Formula & System & Theory & Occupied surface-state energy relative to the VBM [eV] & Tensile surface stress τ averaged over in-plane directions [N/m] \\
\hline
rock-salt BaO(210) surface & top layer half a plane of BaO, then BaO & r2SCAN & 0.20 & 0.8 \\